crystal, symmetry, system, theory, site-averaged isomer shift δIS (CaSnO₃ or SnO₂ reference) [mm/s]
In₇Sn₃, C2/m, 119Sn Mössbauer spectrum, r2SCAN, 2.52